Q: What does r2SCAN+U give for Li4CoCr3O8 (#10)?
A: The 3d orbital population per Co atom (occupied states) is 7.2, the normalized first moment of the occupied Co 3d projected density of states about the VBM is -2.64 eV, the 3d orbital population per Cr atom (occupied states) is 4.1, the normalized first moment of the occupied Cr 3d projected density of states about the VBM is -2.26 eV, the 2p orbital population per O atom (occupied states) is 5.1 and the normalized first moment of the occupied O 2p projected density of states about the VBM is -3.61 eV.

Q: What does r2SCAN+U give for RbV(HPO3)2 (Cmc21)?
A: The 4p orbital population per Rb atom (occupied states) is 6.0, the normalized first moment of the occupied Rb 4p projected density of states about the VBM is -10.14 eV, the 3d orbital population per V atom (occupied states) is 3.0, the normalized first moment of the occupied V 3d projected density of states about the VBM is -2.49 eV, the 1s orbital population per H atom (occupied states) is 1.1 and the normalized first moment of the occupied H 1s projected density of states about the VBM is -5.57 eV.

Q: What does DFT-r2SCAN give for Ce3Pt3In2Sn (Amm2)?
A: The 5s orbital population per In atom (occupied states) is 1.1, the occupied In 5s band center relative to the Fermi level is -5.63 eV, the 5p orbital population per In atom (occupied states) is 2.0, the occupied In 5p band center relative to the Fermi level is -2.45 eV, the 5s orbital population per Sn atom (occupied states) is 1.3 and the occupied Sn 5s band center relative to the Fermi level is -7.56 eV.

Q: What does DFT-r2SCAN give for Mn3Ni4Ga (#139)?
A: The 3d orbital population per Mn atom (occupied states) is 5.6, the occupied Mn 3d band center relative to the Fermi level is -2.96 eV, the 3d orbital population per Ni atom (occupied states) is 8.8, the occupied Ni 3d band center relative to the Fermi level is -2.57 eV, the 4s orbital population per Ga atom (occupied states) is 1.3 and the occupied Ga 4s band center relative to the Fermi level is -7.72 eV.

Task: estimate the r2SCAN+U result for Ag3Ni3TeO8 (#12).
Answer: 4d orbital population per Ag atom (occupied states) 9.7, occupied Ag 4d band center relative to the Fermi level -3.23 eV, 3d orbital population per Ni atom (occupied states) 8.2, occupied Ni 3d band center relative to the Fermi level -3.16 eV, 5s orbital population per Te atom (occupied states) 0.7 and occupied Te 5s band center relative to the Fermi level -10.74 eV

Q: What does r2SCAN+U+rVV10 give for CrTiBr6 (C2/c)?
A: The 3d orbital population per Cr atom (occupied states) is 4.5, the normalized first moment of the occupied Cr 3d projected density of states about the VBM is -2.99 eV, the 3d orbital population per Ti atom (occupied states) is 2.5, the normalized first moment of the occupied Ti 3d projected density of states about the VBM is -2.15 eV, the 4p orbital population per Br atom (occupied states) is 5.4 and the normalized first moment of the occupied Br 4p projected density of states about the VBM is -2.72 eV.

Q: What does DFT-r2SCAN give for Ir5Sn6Bi (#107)?
A: The 6s orbital population per Bi atom (occupied states) is 1.8, the occupied Bi 6s band center relative to the Fermi level is -11.69 eV, the 6p orbital population per Bi atom (occupied states) is 3.2 and the occupied Bi 6p band center relative to the Fermi level is -3.94 eV.

Q: What does DFT-r2SCAN give for Ba4Ge2O (P21/m)?
A: The 5p orbital population per Ba atom (occupied states) is 5.9, the occupied Ba 5p band center relative to the Fermi level is -14.21 eV, the 4s orbital population per Ge atom (occupied states) is 1.7, the occupied Ge 4s band center relative to the Fermi level is -7.68 eV, the 4p orbital population per Ge atom (occupied states) is 3.8 and the occupied Ge 4p band center relative to the Fermi level is -1.45 eV.

Task: estimate the DFT-r2SCAN result for CeGdO2Te (#107).
Answer: 5d orbital population per Ce atom (occupied states) 1.4, normalized first moment of the occupied Ce 5d projected density of states about the VBM -4.88 eV, 4f orbital population per Ce atom (occupied states) 1.2, normalized first moment of the occupied Ce 4f projected density of states about the VBM -0.53 eV, 5d orbital population per Gd atom (occupied states) 1.4 and normalized first moment of the occupied Gd 5d projected density of states about the VBM -4.87 eV

Task: estimate the r2SCAN+rVV10 result for Cs2ZnSn3Se8 (P212121).
Answer: 5p orbital population per Sn atom (occupied states) 2.1, 4p orbital population per Se atom (occupied states) 4.7 and normalized first moment of the occupied Se 4p projected density of states about the VBM -1.75 eV

Q: What does DFT-r2SCAN give for Lu3SbO7 (#2)?
A: The 5d orbital population per Lu atom (occupied states) is 1.2, the normalized first moment of the occupied Lu 5d projected density of states about the VBM is -2.80 eV, the 4f orbital population per Lu atom (occupied states) is 14, the normalized first moment of the occupied Lu 4f projected density of states about the VBM is -1.86 eV, the 5s orbital population per Sb atom (occupied states) is 0.7 and the normalized first moment of the occupied Sb 5s projected density of states about the VBM is -8.17 eV.

Q: What does r2SCAN+rVV10 give for Cs4HfSe4 (#121)?
A: The 5p orbital population per Cs atom (occupied states) is 6.0, the normalized first moment of the occupied Cs 5p projected density of states about the VBM is -8.01 eV, the 5d orbital population per Hf atom (occupied states) is 2.8, the 4p orbital population per Se atom (occupied states) is 5.0 and the normalized first moment of the occupied Se 4p projected density of states about the VBM is -0.93 eV.

Task: estimate the r2SCAN+rVV10 result for La3SbSe6 (#36).
Answer: 4p orbital population per Se atom (occupied states) 4.6 and normalized first moment of the occupied Se 4p projected density of states about the VBM -2.04 eV

Task: estimate the DFT-r2SCAN result for RhPdBi (#129).
Answer: 4d orbital population per Rh atom (occupied states) 8.4, occupied Rh 4d band center relative to the Fermi level -2.18 eV, 4d orbital population per Pd atom (occupied states) 9.4, occupied Pd 4d band center relative to the Fermi level -2.44 eV, 6s orbital population per Bi atom (occupied states) 1.7 and occupied Bi 6s band center relative to the Fermi level -11.36 eV

Task: estimate the DFT-r2SCAN result for Ba3Mg20In14 (#221).
Answer: 5p orbital population per Ba atom (occupied states) 6.0, occupied Ba 5p band center relative to the Fermi level -14.30 eV, 5s orbital population per In atom (occupied states) 1.4, occupied In 5s band center relative to the Fermi level -6.00 eV, 5p orbital population per In atom (occupied states) 3.3 and occupied In 5p band center relative to the Fermi level -2.52 eV

Q: What does DFT-r2SCAN give for BeAs2 (#15)?
A: The 4s orbital population per As atom (occupied states) is 1.4, the normalized first moment of the occupied As 4s projected density of states about the VBM is -11.34 eV, the 4p orbital population per As atom (occupied states) is 3.3 and the normalized first moment of the occupied As 4p projected density of states about the VBM is -3.54 eV.